Computed values

At the r2SCAN level, AgCuGa2Se2Te2 (space group C2, No. 5) shows a unit cell volume of 417.2 Å³ and a number of formula units Z of 2.
According to PBEsol, Ti3PdZn2 (space group P4mm) has a volume of the conventional unit cell (Z = 1) of 90.66 Å³ and a volume per atom of 15.11 Å³.
At the PET-OMat-S (machine-learned potential) level, dimanganese phosphide (space group P6_3/mmc, No. 194) shows a cell volume (6 atoms) of 70.57 Å³.
According to r2SCAN+rVV10, Sn4BiSb3 (space group Pm-3m) has a unit-cell volume of 232.8 Å³ and a number of atoms in the cell of 8.
At the HSE06 level, CoP2Si (space group C2, No. 5) shows a conventional cell volume of 129.7 Å³ and a number of atoms in the cell of 8.
According to r2SCAN, Cu4S3Zn (space group C2, No. 5) has a unit cell volume of 255.5 Å³ and a number of atoms in the cell of 16.
According to PET-OMat-S (machine-learned potential), Hf2KLaO6 (space group Amm2, No. 38) has a cell volume V of 281.5 Å³, a number of formula units Z of 2 and a volume per atom of 14.07 Å³.
According to r2SCAN, Y3Co2Ge3 (space group Cmcm) has a cell volume V (32 atoms) of 611.5 Å³ and a volume per atom of 19.11 Å³.
According to r2SCAN+rVV10, KRu16Sn8Sr4Ta6Ti2 (space group I4mm, No. 107) has a unit cell volume (74 atoms) of 1497 Å³.
According to PBEsol, BiPb (space group R-3m, No. 166) has a cell volume (hexagonal axes) of 196.3 Å³ and a number of formula units Z of 3.
At the rev-vdW-DF2 level, NbS8W3 (space group Pm, No. 6) shows a unit cell volume of 221.2 Å³ and a number of atoms in the cell of 12.
According to PET-MAD-S 1.6 (machine-learned potential), C4GePb5 (space group I-4, No. 82) has a unit cell volume (Z = 2) of 422.2 Å³ and a volume per atom of 21.11 Å³.